First-principles data

R-3 CaSnO₃ (10-14)/I-42d CuGaSe₂ (110) interface, fit 2
functional: r2SCAN+rVV10
interface separation energy: 1.03 J m-2
shortest interatomic distance across the interface: 1.85 Å
interface dipole potential: -0.472 eV

BiNiIO₆ in P-31c
functional: Boltzmann equation in r2SCAN+U
remark: without scattering by spins
r2SCAN+U anisotropy ratio (max/min) of the lattice thermal conductivity at 300 K: 1.16
lattice thermal conductivity κ_l along the lowest-conductivity direction, calculated with r²SCAN+U at 300 K: 4.24 W m⁻¹ K⁻¹
average lattice thermal conductivity at 300 K from the Boltzmann transport equation with r2SCAN+U: 4.69 W m⁻¹ K⁻¹

TiNi₄Cu in F-43m
functional: r2SCAN meta-GGA
plasma frequency: 3.87 eV
root mean square (RMS) electron velocity on the Fermi surface: 3.38 ×10⁵ m/s
product of resistivity and mean free path: 11.4 ×10⁻¹⁶ Ω m²

NiCo₂MnTe₆ in R3
functional: r2SCAN meta-GGA
net magnetization: 0.54 μ_B/atom